Task: estimate the r2SCAN + SOC result for chalcopyrite-type zinc silicon diphosphide.
Answer: intrinsic electrical conductivity in the a direction divided by the relaxation time at 900 K 0.00063 ×10¹⁸ per Ω m s and undoped conductivity σ along lattice vector c divided by scattering time τ at 900 K 0.00059 ×10¹⁸ per Ω m s

Q: What does HSE06 + SOC give for Cu3TaTe2Se2 (Cmm2)?
A: The σ/τ at zero doping and T = 900 K is 0.00014 ×10¹⁸ per Ω m s.

Task: estimate the r2SCAN + SOC result for zirconium(IV) selenide (P63mc) (remark: The undoped crystal's own electrons and holes change the coefficient by 10 μV/K or more up to 10¹⁸ per cm³ at 600 K and up to 10¹⁹ at 900 K, and the second set's often at heavier doping and lower temperature too. Those values hang on the gap, and on giving electrons and holes the same relaxation time. r2SCAN usually makes a gap too narrow. HSE06 gives these bands a gap of 0.92 eV).
Answer: intrinsic electrical conductivity in the a direction divided by the relaxation time at 600 K 0.058 ×10¹⁸ per Ω m s, intrinsic electrical conductivity in the a direction divided by the relaxation time at 900 K 0.72 ×10¹⁸ per Ω m s, undoped conductivity σ along lattice vector c divided by scattering time τ at 600 K 0.020 ×10¹⁸ per Ω m s and undoped conductivity σ along lattice vector c divided by scattering time τ at 900 K 0.25 ×10¹⁸ per Ω m s

Task: estimate the HSE06 + SOC result for Lu2MgGe2 (P4/mbm).
Answer: intrinsic electrical conductivity in the a direction divided by the relaxation time at 300 K 150 ×10¹⁸ per Ω m s, intrinsic electrical conductivity in the a direction divided by the relaxation time at 600 K 150 ×10¹⁸ per Ω m s, intrinsic electrical conductivity in the a direction divided by the relaxation time at 900 K 150 ×10¹⁸ per Ω m s, undoped conductivity σ along lattice vector c divided by scattering time τ at 300 K 280 ×10¹⁸ per Ω m s, undoped conductivity σ along lattice vector c divided by scattering time τ at 600 K 270 ×10¹⁸ per Ω m s and undoped conductivity σ along lattice vector c divided by scattering time τ at 900 K 270 ×10¹⁸ per Ω m s

Q: What does r2SCAN + SOC give for stannite Cu2CdSiTe4 (I-42m) (remark: The undoped crystal's own electrons and holes change the coefficient by 10 μV/K or more up to 10¹⁸ per cm³ at 600 K and up to 10¹⁹ at 900 K, and the second set's often at heavier doping and lower temperature too. Those values hang on the gap, and on giving electrons and holes the same relaxation time. r2SCAN usually makes a gap too narrow. HSE06 gives these bands a gap of 1.10 eV)?
A: The σ/τ at zero doping and T = 300 K is 1.4e-05 ×10¹⁸ per Ω m s, the σ/τ at zero doping and T = 600 K is 0.014 ×10¹⁸ per Ω m s and the σ/τ at zero doping and T = 900 K is 0.19 ×10¹⁸ per Ω m s.

Q: What does r2SCAN + SOC give for rock-salt lead(II) selenide (Fm-3m) (remark: The undoped crystal's own electrons and holes change the coefficient by 10 μV/K or more up to 10¹⁸ per cm³ at 300 K, up to 10¹⁹ at 600 K and up to 10²⁰ at 900 K, and the second set's often at heavier doping and lower temperature too. Those values hang on the gap, and on giving electrons and holes the same relaxation time. r2SCAN usually makes a gap too narrow. HSE06 gives these bands a gap of 0.14 eV)?
A: The σ/τ at zero doping and T = 300 K is 0.31 ×10¹⁸ per Ω m s, the σ/τ at zero doping and T = 600 K is 1.4 ×10¹⁸ per Ω m s and the σ/τ at zero doping and T = 900 K is 3.7 ×10¹⁸ per Ω m s.

Task: estimate the r2SCAN + SOC result for SbTeSe (C2/m) (remark: The undoped crystal's own electrons and holes change the coefficient by 10 μV/K or more up to 10¹⁹ per cm³ at 300 K, up to 10²⁰ at 600 K and up to 10²⁰ at 900 K, and the second set's often at heavier doping and lower temperature too. Those values, of which some even have their sign reversed, hang on the overlap, and on giving electrons and holes the same relaxation time. r2SCAN can close a real gap. HSE06 gives these bands a gap of 0.21 eV).
Answer: largest principal value of the undoped σ/τ tensor at 300 K 4.0 ×10¹⁸ per Ω m s, largest principal value of the undoped σ/τ tensor at 600 K 11 ×10¹⁸ per Ω m s, largest principal value of the undoped σ/τ tensor at 900 K 22 ×10¹⁸ per Ω m s, second-largest principal value of intrinsic σ/τ at 300 K 1.1 ×10¹⁸ per Ω m s, second-largest principal value of intrinsic σ/τ at 600 K 3.2 ×10¹⁸ per Ω m s and second-largest principal value of intrinsic σ/τ at 900 K 6.9 ×10¹⁸ per Ω m s

Q: What does r2SCAN + SOC give for Ag2CdGeTe2Se2 (C2) (remark: The undoped crystal's own electrons and holes change the coefficient by 10 μV/K or more up to 10¹⁹ per cm³ at 600 K and up to 10²⁰ at 900 K, and the second set's often at heavier doping and lower temperature too. Those values, of which some even have their sign reversed, hang on the gap, and on giving electrons and holes the same relaxation time. r2SCAN usually makes a gap too narrow. HSE06 gives these bands a gap of 0.67 eV)?
A: The largest principal value of the undoped σ/τ tensor at 300 K is 0.0092 ×10¹⁸ per Ω m s, the largest principal value of the undoped σ/τ tensor at 600 K is 0.27 ×10¹⁸ per Ω m s, the largest principal value of the undoped σ/τ tensor at 900 K is 1.0 ×10¹⁸ per Ω m s, the second-largest principal value of intrinsic σ/τ at 300 K is 0.0081 ×10¹⁸ per Ω m s, the second-largest principal value of intrinsic σ/τ at 600 K is 0.26 ×10¹⁸ per Ω m s and the second-largest principal value of intrinsic σ/τ at 900 K is 0.98 ×10¹⁸ per Ω m s.

Q: What does r2SCAN + SOC give for KPrTe2 (R-3m)?
A: The σ/τ at zero doping and T = 600 K is 3e-05 ×10¹⁸ per Ω m s and the σ/τ at zero doping and T = 900 K is 0.0033 ×10¹⁸ per Ω m s.

Q: What does r2SCAN + SOC give for As2TeSe2 (C2/m) (remark: The undoped crystal's own electrons and holes change the coefficient by 10 μV/K or more up to 10¹⁸ per cm³ at 600 K and up to 10¹⁹ at 900 K, and the second set's often at heavier doping and lower temperature too. Those values, of which some even have their sign reversed, hang on the gap, and on giving electrons and holes the same relaxation time. r2SCAN usually makes a gap too narrow. HSE06 gives these bands a gap of 0.91 eV)?
A: The largest principal value of the undoped σ/τ tensor at 600 K is 0.025 ×10¹⁸ per Ω m s, the largest principal value of the undoped σ/τ tensor at 900 K is 0.41 ×10¹⁸ per Ω m s, the second-largest principal value of intrinsic σ/τ at 600 K is 0.014 ×10¹⁸ per Ω m s, the second-largest principal value of intrinsic σ/τ at 900 K is 0.21 ×10¹⁸ per Ω m s, the undoped σ/τ along the least conducting axis at 600 K is 0.0033 ×10¹⁸ per Ω m s and the undoped σ/τ along the least conducting axis at 900 K is 0.072 ×10¹⁸ per Ω m s.

Q: What does r2SCAN + SOC give for Sr2CaAl2As4 (C2/m) (remark: The undoped crystal's own electrons and holes change the coefficient by 10 μV/K or more up to 10¹⁸ per cm³ at 600 K and up to 10¹⁹ at 900 K, and the second set's often at heavier doping and lower temperature too. Those values, of which some even have their sign reversed, hang on the gap, and on giving electrons and holes the same relaxation time. r2SCAN usually makes a gap too narrow. HSE06 gives these bands a gap of 0.78 eV)?
A: The largest principal value of the undoped σ/τ tensor at 300 K is 9.4e-05 ×10¹⁸ per Ω m s, the largest principal value of the undoped σ/τ tensor at 600 K is 0.058 ×10¹⁸ per Ω m s, the largest principal value of the undoped σ/τ tensor at 900 K is 0.68 ×10¹⁸ per Ω m s, the second-largest principal value of intrinsic σ/τ at 300 K is 5.2e-05 ×10¹⁸ per Ω m s, the second-largest principal value of intrinsic σ/τ at 600 K is 0.029 ×10¹⁸ per Ω m s and the second-largest principal value of intrinsic σ/τ at 900 K is 0.29 ×10¹⁸ per Ω m s.

Q: What does r2SCAN + SOC give for AgSbTeO6 (P-31c) (remark: The undoped crystal's own electrons and holes change the coefficient by 10 μV/K or more up to 10¹⁸ per cm³ at 600 K and up to 10²⁰ at 900 K, and the second set's often at heavier doping and lower temperature too. Those values, of which some even have their sign reversed, hang on the gap, and on giving electrons and holes the same relaxation time. r2SCAN usually makes a gap too narrow. HSE06 gives these bands a gap of 1.85 eV)?
A: The intrinsic electrical conductivity in the a direction divided by the relaxation time at 600 K is 0.030 ×10¹⁸ per Ω m s, the intrinsic electrical conductivity in the a direction divided by the relaxation time at 900 K is 0.41 ×10¹⁸ per Ω m s, the undoped conductivity σ along lattice vector c divided by scattering time τ at 600 K is 0.023 ×10¹⁸ per Ω m s and the undoped conductivity σ along lattice vector c divided by scattering time τ at 900 K is 0.30 ×10¹⁸ per Ω m s.

Q: What does r2SCAN + SOC give for MgCuP (Pnma) (remark: The undoped crystal's own electrons and holes change the coefficient by 10 μV/K or more up to 10¹⁸ per cm³ at 300 K, up to 10¹⁹ at 600 K and up to 10²⁰ at 900 K, and the second set's often at heavier doping and lower temperature too. Those values, of which some even have their sign reversed, hang on the gap, and on giving electrons and holes the same relaxation time. r2SCAN usually makes a gap too narrow. HSE06 gives these bands a gap of 0.50 eV)?
A: The intrinsic electrical conductivity in the a direction divided by the relaxation time at 300 K is 0.033 ×10¹⁸ per Ω m s, the intrinsic electrical conductivity in the a direction divided by the relaxation time at 600 K is 0.66 ×10¹⁸ per Ω m s, the intrinsic electrical conductivity in the a direction divided by the relaxation time at 900 K is 2.3 ×10¹⁸ per Ω m s, the b-axis electrical conductivity per relaxation time σ/τ of the undoped material at 300 K is 0.079 ×10¹⁸ per Ω m s, the b-axis electrical conductivity per relaxation time σ/τ of the undoped material at 600 K is 1.4 ×10¹⁸ per Ω m s and the b-axis electrical conductivity per relaxation time σ/τ of the undoped material at 900 K is 4.4 ×10¹⁸ per Ω m s.

Q: What does r2SCAN + SOC give for Ag2ZnSiO4 (Pc) (remark: The undoped crystal's own electrons and holes change the coefficient by 10 μV/K or more up to 10¹⁹ per cm³ at 900 K, and the second set's often at heavier doping and lower temperature too. Those values, of which some even have their sign reversed, hang on the gap, and on giving electrons and holes the same relaxation time. r2SCAN usually makes a gap too narrow. HSE06 gives these bands a gap of 2.18 eV; The holes are so heavy that they may hop rather than move in bands, which the calculation assumes)?
A: The σ/τ at zero doping and T = 600 K is 0.0010 ×10¹⁸ per Ω m s and the σ/τ at zero doping and T = 900 K is 0.043 ×10¹⁸ per Ω m s.

Task: estimate the r2SCAN + SOC result for Bi2SeS2 (R-3m) (remark: The undoped crystal's own electrons and holes change the coefficient by 10 μV/K or more up to 10¹⁹ per cm³ at 600 K and up to 10²⁰ at 900 K, and the second set's often at heavier doping and lower temperature too. Those values, of which some even have their sign reversed, hang on the gap, and on giving electrons and holes the same relaxation time. r2SCAN usually makes a gap too narrow. HSE06 gives these bands a gap of 0.62 eV).
Answer: intrinsic electrical conductivity in the a direction divided by the relaxation time at 300 K 0.00093 ×10¹⁸ per Ω m s, intrinsic electrical conductivity in the a direction divided by the relaxation time at 600 K 0.17 ×10¹⁸ per Ω m s, intrinsic electrical conductivity in the a direction divided by the relaxation time at 900 K 1.2 ×10¹⁸ per Ω m s, undoped conductivity σ along lattice vector c divided by scattering time τ at 300 K 0.00019 ×10¹⁸ per Ω m s, undoped conductivity σ along lattice vector c divided by scattering time τ at 600 K 0.036 ×10¹⁸ per Ω m s and undoped conductivity σ along lattice vector c divided by scattering time τ at 900 K 0.25 ×10¹⁸ per Ω m s

Q: What does r2SCAN + SOC give for SrS3 (P-421m)?
A: The intrinsic electrical conductivity in the a direction divided by the relaxation time at 900 K is 0.00017 ×10¹⁸ per Ω m s and the undoped conductivity σ along lattice vector c divided by scattering time τ at 900 K is 7.5e-05 ×10¹⁸ per Ω m s.

Task: estimate the HSE06 + SOC result for IrBiAs (P21/c).
Answer: largest principal value of the undoped σ/τ tensor at 300 K 0.0048 ×10¹⁸ per Ω m s, largest principal value of the undoped σ/τ tensor at 600 K 0.34 ×10¹⁸ per Ω m s, largest principal value of the undoped σ/τ tensor at 900 K 1.8 ×10¹⁸ per Ω m s, second-largest principal value of intrinsic σ/τ at 300 K 0.0033 ×10¹⁸ per Ω m s, second-largest principal value of intrinsic σ/τ at 600 K 0.28 ×10¹⁸ per Ω m s and second-largest principal value of intrinsic σ/τ at 900 K 1.6 ×10¹⁸ per Ω m s

Task: estimate the HSE06 + SOC result for AgMgInSe3 (Cm).
Answer: σ/τ at zero doping and T = 900 K 0.0042 ×10¹⁸ per Ω m s

Q: What does HSE06 + SOC give for YWB4 (Pbam)?
A: The σ/τ at zero doping and T = 300 K is 0.0011 ×10¹⁸ per Ω m s, the σ/τ at zero doping and T = 600 K is 0.21 ×10¹⁸ per Ω m s and the σ/τ at zero doping and T = 900 K is 1.5 ×10¹⁸ per Ω m s.

Q: What does HSE06 + SOC give for PtS2 (R-3m)?
A: The σ/τ at zero doping and T = 900 K is 0.00058 ×10¹⁸ per Ω m s.

Task: estimate the r2SCAN + SOC result for Sr2Bi (I4/mmm) (remark: The undoped crystal's own electrons and holes change the coefficient by 10 μV/K or more up to 10²⁰ per cm³ at 300 K, up to 10²¹ at 600 K and up to 10²¹ at 900 K, and the second set's often at heavier doping and lower temperature too. Those values, of which some even have their sign reversed, hang on the overlap, and on giving electrons and holes the same relaxation time. r2SCAN can close a real gap. HSE06 gives these bands no gap).
Answer: σ/τ at zero doping and T = 300 K 17 ×10¹⁸ per Ω m s, σ/τ at zero doping and T = 600 K 21 ×10¹⁸ per Ω m s and σ/τ at zero doping and T = 900 K 25 ×10¹⁸ per Ω m s

Q: What does HSE06 + SOC give for HgCd2Te3 (Cc)?
A: The largest principal value of the undoped σ/τ tensor at 600 K is 0.0029 ×10¹⁸ per Ω m s, the largest principal value of the undoped σ/τ tensor at 900 K is 0.052 ×10¹⁸ per Ω m s, the second-largest principal value of intrinsic σ/τ at 600 K is 0.0029 ×10¹⁸ per Ω m s, the second-largest principal value of intrinsic σ/τ at 900 K is 0.052 ×10¹⁸ per Ω m s, the undoped σ/τ along the least conducting axis at 600 K is 0.0029 ×10¹⁸ per Ω m s and the undoped σ/τ along the least conducting axis at 900 K is 0.052 ×10¹⁸ per Ω m s.

Task: estimate the r2SCAN + SOC result for pavonite (AgBi3S5) (remark: The undoped crystal's own electrons and holes change the coefficient by 10 μV/K or more up to 10¹⁹ per cm³ at 600 K and up to 10²⁰ at 900 K, and the second set's often at heavier doping and lower temperature too. Those values, of which some even have their sign reversed, hang on the gap, and on giving electrons and holes the same relaxation time. r2SCAN usually makes a gap too narrow).
Answer: σ/τ at zero doping and T = 300 K 0.0023 ×10¹⁸ per Ω m s, σ/τ at zero doping and T = 600 K 0.18 ×10¹⁸ per Ω m s and σ/τ at zero doping and T = 900 K 0.97 ×10¹⁸ per Ω m s

Q: What does r2SCAN + SOC give for AgGaSeS (Cc)?
A: The largest principal value of the undoped σ/τ tensor at 600 K is 4.9e-05 ×10¹⁸ per Ω m s, the largest principal value of the undoped σ/τ tensor at 900 K is 0.0047 ×10¹⁸ per Ω m s, the second-largest principal value of intrinsic σ/τ at 600 K is 3.9e-05 ×10¹⁸ per Ω m s, the second-largest principal value of intrinsic σ/τ at 900 K is 0.0041 ×10¹⁸ per Ω m s, the undoped σ/τ along the least conducting axis at 600 K is 3.9e-05 ×10¹⁸ per Ω m s and the undoped σ/τ along the least conducting axis at 900 K is 0.0040 ×10¹⁸ per Ω m s.

Q: What does r2SCAN + SOC give for B2AsP (I-42d)?
A: The intrinsic electrical conductivity in the a direction divided by the relaxation time at 600 K is 2.2e-05 ×10¹⁸ per Ω m s, the intrinsic electrical conductivity in the a direction divided by the relaxation time at 900 K is 0.0035 ×10¹⁸ per Ω m s, the undoped conductivity σ along lattice vector c divided by scattering time τ at 600 K is 1.6e-05 ×10¹⁸ per Ω m s and the undoped conductivity σ along lattice vector c divided by scattering time τ at 900 K is 0.0028 ×10¹⁸ per Ω m s.

Task: estimate the HSE06 + SOC result for Ag2ZnSnTeS3 (Cm).
Answer: σ/τ at zero doping and T = 600 K 0.0012 ×10¹⁸ per Ω m s and σ/τ at zero doping and T = 900 K 0.037 ×10¹⁸ per Ω m s

Task: estimate the r2SCAN + SOC result for SrCu2F8 (I422) (remark: The holes are so heavy that they may hop rather than move in bands, which the calculation assumes).
Answer: intrinsic electrical conductivity in the a direction divided by the relaxation time at 900 K 8.1e-05 ×10¹⁸ per Ω m s and undoped conductivity σ along lattice vector c divided by scattering time τ at 900 K 7.9e-05 ×10¹⁸ per Ω m s

Task: estimate the HSE06 + SOC result for Ba2Bi2O5 (P4/mmm).
Answer: σ/τ at zero doping and T = 300 K 12 ×10¹⁸ per Ω m s, σ/τ at zero doping and T = 600 K 15 ×10¹⁸ per Ω m s and σ/τ at zero doping and T = 900 K 19 ×10¹⁸ per Ω m s

Task: estimate the HSE06 + SOC result for Y3NTe3 (P21/c).
Answer: largest principal value of the undoped σ/τ tensor at 900 K 0.00038 ×10¹⁸ per Ω m s, second-largest principal value of intrinsic σ/τ at 900 K 0.00023 ×10¹⁸ per Ω m s and undoped σ/τ along the least conducting axis at 900 K 0.00017 ×10¹⁸ per Ω m s

Task: estimate the r2SCAN + SOC result for La3RuI3 (P21/m) (remark: The undoped crystal's own electrons and holes change the coefficient by 10 μV/K or more up to 10²⁰ per cm³ at 300 K, up to 10²⁰ at 600 K and up to 10²¹ at 900 K, and the second set's often at heavier doping and lower temperature too. Those values hang on the overlap, and on giving electrons and holes the same relaxation time. r2SCAN can close a real gap. HSE06 gives these bands a gap of 0.14 eV).
Answer: undoped σ/τ along the least conducting axis at 300 K 1.2 ×10¹⁸ per Ω m s, undoped σ/τ along the least conducting axis at 600 K 2.5 ×10¹⁸ per Ω m s and undoped σ/τ along the least conducting axis at 900 K 3.3 ×10¹⁸ per Ω m s

Task: estimate the r2SCAN + SOC result for YInSe2 (R-3m) (remark: The undoped crystal's own electrons and holes change the coefficient by 10 μV/K or more up to 10¹⁸ per cm³ at 900 K, and the second set's often at heavier doping and lower temperature too. Those values hang on the gap, and on giving electrons and holes the same relaxation time. r2SCAN usually makes a gap too narrow. HSE06 gives these bands a gap of 1.15 eV).
Answer: σ/τ at zero doping and T = 600 K 0.0018 ×10¹⁸ per Ω m s and σ/τ at zero doping and T = 900 K 0.056 ×10¹⁸ per Ω m s

Q: What does HSE06 + SOC give for safflorite (cobalt diarsenide) (Pnnm)?
A: The intrinsic electrical conductivity in the a direction divided by the relaxation time at 300 K is 150 ×10¹⁸ per Ω m s, the intrinsic electrical conductivity in the a direction divided by the relaxation time at 600 K is 150 ×10¹⁸ per Ω m s, the intrinsic electrical conductivity in the a direction divided by the relaxation time at 900 K is 160 ×10¹⁸ per Ω m s, the b-axis electrical conductivity per relaxation time σ/τ of the undoped material at 300 K is 120 ×10¹⁸ per Ω m s, the b-axis electrical conductivity per relaxation time σ/τ of the undoped material at 600 K is 120 ×10¹⁸ per Ω m s and the b-axis electrical conductivity per relaxation time σ/τ of the undoped material at 900 K is 120 ×10¹⁸ per Ω m s.